Simulation summary

## ThCoH8 in Fm-3m
r2SCAN meta-GGA results
unit cell volume: 255.6 Å³
number of atoms in the cell: 40

## Mn2Fe4Co in C2
DFT (PBEsol) results
remark: doubtful: it relaxed to a cell whose proportions differ from the given one's by over 8%
unit-cell volume: 143.5 Å³
number of atoms in the cell: 14

## GeGaF5 in C2/c
DFT (PBEsol) results
unit cell volume: 378.5 Å³
number of formula units Z: 4

## MgIn2Se4 in Cmcm
r²SCAN+rVV10 results
conventional cell volume: 803.0 Å³
number of formula units Z: 4